| Crystal | Space group | Theory | Remark | Result |
|---|---|---|---|---|
| ScZrGe2 | Amm2 | r²SCAN+rVV10 | - | total magnetic moment per formula unit 0.00 μB |
| Zn3(SO4)2S | C2 | DFT (r2SCAN) | - | net magnetic moment per formula unit 0.00 μB |
| Ba3Cu2O5 | Immm | r²SCAN+U | - | total spin moment 0.00 μB/formula unit |
| Y3CoIn3Ge2 | P-62m | DFT (r2SCAN) | - | net moment per formula unit 0.00 μB |
| V3WO8 | P1 | DFT-PBE | another spin order may be lower | net magnetic moment per formula unit 5.00 μB |
| wurtzite HgSe | P63mc | r²SCAN+rVV10 | - | net magnetic moment per formula unit 0.00 μB |
| YCuSe2 | Pnma | DFT (r2SCAN) | - | total spin moment 0.00 μB/formula unit |
| Ba2LuWO6 | R-3m | r²SCAN+U | - | net moment 0.00 μB/formula unit |
| Tl2Te3 | Cc | DFT (r2SCAN) | - | total magnetic moment 0.00 μB per formula unit |
| technetium mononitride | Pm-3m | DFT (r2SCAN) | - | total magnetic moment per formula unit 0.00 μB |
| ScCoBi7 | C2/m | r²SCAN+rVV10 | the magnetic order is undecided | total magnetic moment 1.23 μB per formula unit |
| 2H-molybdenum sulfide selenide | - | r²SCAN+D4 | - | magnetic moment per formula unit 0.00 μB |